First-principles data

At the r²SCAN level, MoMnRhSi (space group F-43m) shows a plasma frequency of 2.61 eV, a square root of the mean-square Fermi velocity of 3.36 ×10⁵ m/s, a ρλ of 25.8 ×10⁻¹⁶ Ω m² and a current spin polarisation P of 40 %. According to r²SCAN, FeRhSe4 (space group P21/c) has a plasma frequency of 1.30 eV, a square root of the mean-square Fermi velocity of 2.15 ×10⁵ m/s, a ρλ of 67.8 ×10⁻¹⁶ Ω m², a smallest principal plasma frequency of 1.13 eV, a plasma frequency along the direction where it is highest of 1.39 eV and a ρ0λ along the best axis of 58.9 ×10⁻¹⁶ Ω m². According to r²SCAN, Sn12InMg6 (space group #148) has a plasma frequency of 4.99 eV, a square root of the mean-square Fermi velocity of 7.22 ×10⁵ m/s, a ρλ of 15.2 ×10⁻¹⁶ Ω m², a smallest principal plasma frequency of 4.98 eV, a plasma frequency along the direction where it is highest of 5.00 eV and a ρ0λ along the best axis of 14.7 ×10⁻¹⁶ Ω m². According to r²SCAN, USiAsO (space group #59) has a plasma frequency of 3.14 eV, a square root of the mean-square Fermi velocity of 4.86 ×10⁵ m/s, a ρλ of 26.2 ×10⁻¹⁶ Ω m², a smallest principal plasma frequency of 0.38 eV, a plasma frequency along the direction where it is highest of 4.23 eV and a ρ0λ along the best axis of 13.7 ×10⁻¹⁶ Ω m². At the r²SCAN level, Sn3ZnNb12 (space group #47) shows a plasma frequency of 2.95 eV, a square root of the mean-square Fermi velocity of 2.05 ×10⁵ m/s, a ρλ of 12.7 ×10⁻¹⁶ Ω m², a smallest principal plasma frequency of 2.88 eV, a plasma frequency along the direction where it is highest of 3.06 eV and a ρ0λ along the best axis of 12.2 ×10⁻¹⁶ Ω m². According to r²SCAN, Ir2FeW (space group #47) has a plasma frequency of 6.15 eV, a square root of the mean-square Fermi velocity of 5.92 ×10⁵ m/s, a ρλ of 8.35 ×10⁻¹⁶ Ω m², a smallest principal plasma frequency of 5.01 eV, a plasma frequency along the direction where it is highest of 7.42 eV and a ρ0λ along the best axis of 5.85 ×10⁻¹⁶ Ω m². According to r²SCAN, AgPdYLa (space group #38) has a plasma frequency of 3.80 eV, a square root of the mean-square Fermi velocity of 4.60 ×10⁵ m/s, a ρλ of 16.5 ×10⁻¹⁶ Ω m², a smallest principal plasma frequency of 3.14 eV, a plasma frequency along the direction where it is highest of 4.09 eV and a ρ0λ along the best axis of 14.1 ×10⁻¹⁶ Ω m². At the r²SCAN level, Sn2Al2Au6Ba (space group #2) shows a plasma frequency of 3.89 eV, a square root of the mean-square Fermi velocity of 6.46 ×10⁵ m/s, a ρλ of 23.0 ×10⁻¹⁶ Ω m², a smallest principal plasma frequency of 3.48 eV, a plasma frequency along the direction where it is highest of 4.49 eV and a ρ0λ along the best axis of 18.4 ×10⁻¹⁶ Ω m². At the r²SCAN level, Sr3Ni4Zn4 (space group I-43m) shows a plasma frequency of 3.07 eV, a square root of the mean-square Fermi velocity of 2.80 ×10⁵ m/s and a ρλ of 16.9 ×10⁻¹⁶ Ω m². According to r²SCAN, Al2AgLa6 (space group #71) has a plasma frequency of 1.80 eV, a square root of the mean-square Fermi velocity of 2.00 ×10⁵ m/s, a ρλ of 33.0 ×10⁻¹⁶ Ω m², a smallest principal plasma frequency of 1.38 eV, a plasma frequency along the direction where it is highest of 2.05 eV and a ρ0λ along the best axis of 25.2 ×10⁻¹⁶ Ω m². According to r²SCAN, Y2Ag4Zn3 (space group Fmmm) has a plasma frequency of 4.85 eV, a square root of the mean-square Fermi velocity of 5.89 ×10⁵ m/s, a ρλ of 13.3 ×10⁻¹⁶ Ω m², a smallest principal plasma frequency of 4.56 eV, a plasma frequency along the direction where it is highest of 5.24 eV and a ρ0λ along the best axis of 11.6 ×10⁻¹⁶ Ω m². According to r²SCAN, Ir2Hf2Y (space group #139) has a plasma frequency of 3.26 eV, a square root of the mean-square Fermi velocity of 3.48 ×10⁵ m/s, a ρλ of 17.2 ×10⁻¹⁶ Ω m², a smallest principal plasma frequency of 3.15 eV, a plasma frequency along the direction where it is highest of 3.47 eV and a ρ0λ along the best axis of 15.5 ×10⁻¹⁶ Ω m². At the r²SCAN level, Zr2FeP (space group Amm2) shows a plasma frequency of 2.45 eV, a square root of the mean-square Fermi velocity of 2.64 ×10⁵ m/s, a ρλ of 23.3 ×10⁻¹⁶ Ω m², a smallest principal plasma frequency of 1.78 eV, a plasma frequency along the direction where it is highest of 2.97 eV and a ρ0λ along the best axis of 16.3 ×10⁻¹⁶ Ω m². According to r²SCAN, Ni7Hf3 (space group #2) has a plasma frequency of 2.22 eV, a square root of the mean-square Fermi velocity of 2.05 ×10⁵ m/s, a ρλ of 21.9 ×10⁻¹⁶ Ω m², a smallest principal plasma frequency of 2.02 eV, a plasma frequency along the direction where it is highest of 2.48 eV and a ρ0λ along the best axis of 17.3 ×10⁻¹⁶ Ω m². According to r²SCAN, Pt2O2F3 (space group C2/c) has a plasma frequency of 1.31 eV, a square root of the mean-square Fermi velocity of 1.95 ×10⁵ m/s, a ρλ of 58.9 ×10⁻¹⁶ Ω m², a smallest principal plasma frequency of 0.42 eV, a plasma frequency along the direction where it is highest of 1.65 eV and a ρ0λ along the best axis of 38.9 ×10⁻¹⁶ Ω m². At the r²SCAN+rVV10 level, Ca2SbS (space group #166) shows a plasma frequency of 3.72 eV, a square root of the mean-square Fermi velocity of 6.01 ×10⁵ m/s, a ρλ of 23.4 ×10⁻¹⁶ Ω m², a smallest principal plasma frequency of 0.18 eV, a plasma frequency along the direction where it is highest of 4.55 eV and a ρ0λ along the best axis of 15.6 ×10⁻¹⁶ Ω m².